Q: What does r2SCAN give for filled skutterudite NdFe₄Sb₁₂?
A: The highest ν_NQR(Sb) is 66.8 MHz.